Computed values

r2SCAN shifted to the HSE06 gap run on monoclinic silver titanium vanadium sulfide Ag2TiV2S6 in C2/m, monoclinic finished: refractive index at long wavelengths = 3.69, electronic permittivity = 13.6, refractive index at 589 nm = 2.81, birefringence at long wavelengths = 1.484, birefringence at 589 nm = 0.486, onset of direct absorption at 1 per μm = 0.70 eV
r2SCAN shifted to the HSE06 gap run on orthorhombic lithium silver copper chloride LiAgCuCl4 in Imma, orthorhombic finished: refractive index at long wavelengths = 2.04, electronic permittivity = 4.15, refractive index at 589 nm = 2.49, birefringence at long wavelengths = 0.093, birefringence at 589 nm = 0.346, onset of direct absorption at 1 per μm = 2.09 eV